First-principles data

SnGe2O4 (P42/mbc) by DFT-r2SCAN => square root of the per-axis mean-square displacement (MSD) of Sn at 0 K 0.032 Å, square root of the per-axis mean-square displacement (MSD) of Ge at 0 K 0.042 Å, square root of the per-axis mean-square displacement (MSD) of O at 0 K 0.058 Å
Sc2CoRu2Ir (C2/m) by DFT-PBEsol => volume per atom 15.2 Å^3/atom
Pd9Y2Sb3 (C2/c) by DFT-r2SCAN => 5p-projected electron count per Sb site in the occupied bands 3.4, occupied Sb 5p band centre relative to EF -4.39 eV
CdHg3Te4 (P-43m) by r2SCAN+rVV10 => shear modulus μ 13.3 GPa, Young's modulus E 36.1 GPa, negative ratio of transverse to axial strain 0.36, crystal density 7.32 g cm⁻³, inverse volume compressibility 42.9 GPa, universal elastic anisotropy (AU) 1.2